Simulation summary

r2SCAN predicts that Ti₃Nb₃HgIn (space group No. 146) has a unit cell volume (hexagonal axes) of 434.6 Å³ and a number of atoms in the cell of 24.